First-principles data

Crystal  Symmetry  Method  Result
HgSnBi₂  Fm3̄m  r2SCAN  unit-cell volume (16 atoms) 460.8 Å³; volume per atom 28.80 Å³
Pb₃ZnSe₄  R3̄m  PBEsol  conventional cell volume (hexagonal axes, 24 atoms) 615.7 Å³; volume per atom 25.65 Å³